At the DFT-r2SCAN level, monoclinic SrAuO2 (space group C2/m, no. 12) shows a conventional cell volume of 253.1 Å³ and a number of formula units Z of 4.

According to DFT-r2SCAN, tetragonal Ba2MoO5 (space group P4mm, no. 99) has a volume of the conventional unit cell (8 atoms) of 142.1 Å³ and a volume per atom of 17.76 Å³.

At the DFT-r2SCAN level, rhombohedral PdPt2Ag (space group R-3m, no. 166) shows a unit cell volume (hexagonal axes) of 186.8 Å³ and a number of atoms in the cell of 12.

At the DFT-PBEsol level, tetragonal Al4NPAs2 (space group I-42m, no. 121) shows a volume of the conventional unit cell (16 atoms) of 293.9 Å³ and a volume per atom of 18.37 Å³.

According to N12, tetragonal Ru4CoAl5 (space group P4/mmm, no. 123) has a cell volume of 127.8 Å³, a number of atoms in the cell of 10 and a volume per atom of 12.78 Å³.

According to MACE-MPA-0 (machine-learned potential), GeSb (space group Fm-3m) has a unit cell volume (8 atoms) of 196.5 Å³ and a volume per atom of 24.56 Å³.

At the DFT-r2SCAN level, LaCu2InO5 (space group P1) shows a cell volume V of 973.4 Å³ and a number of formula units Z of 8.

At the DFT-r2SCAN level, monoclinic SrTiV2O8 (space group C2/m, no. 12) shows a unit-cell volume of 344.6 Å³ and a number of formula units Z of 2.

At the DFT-PBEsol level, γ-nickel shows a unit cell volume (4 atoms) of 41.53 Å³.

At the DFT-PBE level, cubic strontium chloride shows a conventional cell volume of 348.5 Å³, a number of atoms in the cell of 12 and a volume per atom of 29.04 Å³.

According to DFT-r2SCAN, monoclinic Rb2Cr3Te6 (space group C2/m, no. 12) has a cell volume V (Z = 2) of 717.6 Å³.

At the rMS-RPBEl level, cubic Rb2MgHgF6 (space group Fm-3m, no. 225) shows a unit cell volume of 682.4 Å³, a number of formula units Z of 4 and a volume per atom of 17.06 Å³.

According to MS-PBEl, tetragonal Ti2RhNi (space group P4/mmm, no. 123) has a conventional cell volume (Z = 1) of 56.46 Å³.

According to DFT-r2SCAN, monoclinic K2SnHfTe2Se2 (space group P2/m, no. 10) has a volume of the unit cell (8 atoms) of 253.0 Å³.

At the DFT-PBEsol level, LaCdInGaAl4 (space group P4mm) shows a conventional cell volume of 171.6 Å³ and a number of atoms in the cell of 8.

At the DFT-r2SCAN level, monoclinic CrNb2AsTe3 (space group P2_1/m, no. 11) shows a unit-cell volume of 343.8 Å³ and a number of formula units Z of 2.